First-principles data

With r²SCAN + SOC, we obtain for electrons in W2Se3S (P-6m2) (remark: The undoped crystal's own electrons and holes change the coefficient by 10 μV/K or more up to 10¹⁸ per cm³ at 600 K and up to 10¹⁹ at 900 K, and the second set's often at heavier doping and lower temperature too. Those values hang on the gap, and on giving electrons and holes the same relaxation time. r2SCAN usually makes a gap too narrow. HSE06 gives these bands a gap of 0.77 eV) a Seebeck coefficient at 900 K and a carrier concentration of 1e+18 cm⁻³ of -117 μV/K, a Seebeck coefficient at 900 K and a carrier concentration of 1e+19 cm⁻³ of -281 μV/K and a Seebeck coefficient at 900 K and a carrier concentration of 1e+20 cm⁻³ of -153 μV/K.